Simulation summary

Calculations on Ti₂CO₂ in R-3m with vdW-DF3-opt2 yield a unit cell volume (hexagonal axes) of 166.2 Å³ and a number of atoms in the cell of 15.

With DFT-LDA, we obtain for W₂SSe₂Te in P3m1 a unit cell volume of 118.6 Å³ and a number of atoms in the cell of 6.

Calculations on tetragonal yttrium digermanate with HSEsol yield a unit cell volume of 561.9 Å³, a number of formula units Z of 4 and a volume per atom of 12.77 Å³.

With r²SCAN, we obtain for RuZn₁₅ in P-6m2 a unit cell volume (Z = 1) of 222.4 Å³.

With PET-OMAD-S (machine-learned potential), we obtain for ScAuHg in P4/mmm a unit cell volume of 114.3 Å³ and a number of atoms in the cell of 6.

Calculations on Fe₃PtC in Pm-3m with r²SCAN yield a unit cell volume of 57.70 Å³, a number of formula units Z of 1 and a volume per atom of 11.54 Å³.

With r²SCAN, we obtain for wurtzite-stannite Cu₂MgSiS₄ a unit cell volume (Z = 2) of 297.4 Å³.

Calculations on LaYO3 in Ibca with HSE yield a unit cell volume (Z = 16) of 1320 Å³.

Calculations on LaRh₃ in R-3m with r²SCAN yield a unit cell volume (hexagonal axes) of 650.9 Å³, a number of atoms in the cell of 36 and a volume per atom of 18.08 Å³.

Calculations on Sr₇HfN₆ in Pbcn with r²SCAN yield a unit cell volume of 1126 Å³ and a number of formula units Z of 4.

With r²SCAN, we obtain for Ag₁₅Hg₂Al₁₅O₃₂ in C2/m a unit cell volume (128 atoms) of 1445 Å³.

With GGA-PBEsol, we obtain for TlHHfF₆ in P1 (remark: doubtful) a unit cell volume (9 atoms) of 163.8 Å³.